crystal	symmetry	system	functional	result
barium cerium thorium phosphide (Ba₃CeTh₂P₆)	C2/m	-	HSE06	theoretical VBM–CBM gap 0.87 eV
samarium palladium germanide (SmPd₂Ge)	Pnma	-	r2SCAN	D(E_F) 0.38 per eV per atom
barium metatantalate	P3̄1m	600 K	r2SCAN	lattice contribution to the thermal conductivity along a within one grain of size 100 nm 1.9 W/m·K; phonon thermal conductivity in the b direction inside one 100 nm grain 1.9 W/m·K; lattice thermal conductivity along the c axis within a single 100 nm grain 0.91 W/m·K
Mg3In2Sn3	P-1	Cd substituting for Sn (next to 4 In, 6 Mg and 2 Sn), 1 in 12	vdW-DF3-opt2	electronic DOS in a window of about ±0.4 eV centered on the Fermi energy 0.398 states/eV per atom
iron cobalt aluminum germanide (FeCoAlGe)	P4mm	-	HSE06	largest unsigned sphere-projected magnetic moment among cobalt sites 0.98 Bohr magnetons; largest unsigned sphere-projected magnetic moment among iron sites 0.31 Bohr magnetons
titanium cobalt silicide (TiCoSi)	Pnma	+2% strain along the [100] axis, no transverse cell relaxation	LAK	theoretical VBM–CBM gap 0.00 eV
TlHgIF2	P21/m	-	r²SCAN+rVV10 shifted to the HSE06 gap	theoretical absorption onset relative to the band gap 0.39 eV; direct absorption onset at α = 10 μm⁻¹ 3.19 eV; optical absorption coefficient for vertical transitions at a wavelength of 589 nm 0.00 per μm; ideal solar cell efficiency η (thickness L = 0.5 μm, direct absorption) 8.5 %
Cd7P10	Fdd2	-	r2SCAN	ΔE_f -0.17 eV atom⁻¹
manganese niobium telluride (MnNbTe₅)	P2₁/m	-	r²SCAN+rVV10	bulk resistivity times mean free path along the axis where the product is largest 109 ×10⁻¹⁶ Ω m²; spin polarisation of the current 21 %
zirconium nitride (Zr₃N₂)	R3m	-	r2SCAN	volumetric mass density 6.869 g/cc; ⟨d_NN⟩ 2.268 Å; cell length a 3.240 Å; lattice parameter c 24.06 Å; average first-shell bond length around the Zr site 2.294 Å
(NH₄)₂(N₂H₆)(SO₄)₂	P1̄	-	r²SCAN+rVV10 shifted to the HSE06 gap	RI at 589 nm (34° from the c axis) 1.57; refractive index at 589 nm in a direction 52° from the a axis 1.58; real part of the refractive index at 589 nm with the electric field 29° off the b axis 1.60
Ru-Ni-Cu compound RuNi₂Cu₃	Pm	-	MACE-MPA-0 (machine-learned potential)	bulk modulus B 176 GPa